DFT results

r2SCAN+U predicts that IrPt₂CoO₆ (space group Imma, orthorhombic) has a magnetic moment per formula unit of 2.37 μB.
r2SCAN meta-GGA gives GaFe₄Sb₃ (space group P6₃/mmc, hexagonal) (remark: the magnetic order is undecided) a magnetic moment per formula unit of 0.06 μB.
r2SCAN meta-GGA gives Al₃Au₂La (space group P6/mmm, hexagonal) a magnetic moment per formula unit of 0.00 μB.
HSE06 hybrid DFT gives Ga₃Zn₄CuNd₂ (space group P4̄m2, tetragonal) (remark: another spin order may be lower) a magnetic moment per formula unit of 6.34 μB.